First-principles data

famatinite Cu3S4Sb; HSE06 + SOC; undoped Seebeck coefficient at 300 K in the density-of-states scattering model: -649 μV/K; undoped Seebeck coefficient at 600 K in the density-of-states scattering model: -301 μV/K; undoped Seebeck coefficient at 900 K in the density-of-states scattering model: -181 μV/K
Bi2Pt3S2 in No. 199; r²SCAN + SOC (remark: The undoped crystal's own electrons and holes change the coefficient by 10 μV/K or more up to 10²¹ per cm³ at 300 K, up to 10²¹ at 600 K and up to 10²¹ at 900 K, and the second set's often at heavier doping and lower temperature too. Those values, of which some even have their sign reversed, hang on the overlap, and on giving electrons and holes the same relaxation time. r2SCAN can close a real gap); undoped Seebeck coefficient at 300 K in the density-of-states scattering model: 16 μV/K; undoped Seebeck coefficient at 600 K in the density-of-states scattering model: 11 μV/K; undoped Seebeck coefficient at 900 K in the density-of-states scattering model: 1 μV/K
CuInTe2 in No. 122; HSE06 + SOC; undoped Seebeck coefficient at 600 K in the density-of-states scattering model: -674 μV/K; undoped Seebeck coefficient at 900 K in the density-of-states scattering model: -448 μV/K
pyrite-type PdSb2; r²SCAN + SOC (remark: The undoped crystal's own electrons and holes change the coefficient by 10 μV/K or more up to 10²¹ per cm³ at 300 K, up to 10²¹ at 600 K and up to 10²¹ at 900 K, and the second set's often at heavier doping and lower temperature too. Those values hang on the overlap, and on giving electrons and holes the same relaxation time. HSE06 gives these bands no gap); undoped Seebeck coefficient at 300 K in the density-of-states scattering model: 6 μV/K; undoped Seebeck coefficient at 600 K in the density-of-states scattering model: 11 μV/K; undoped Seebeck coefficient at 900 K in the density-of-states scattering model: 11 μV/K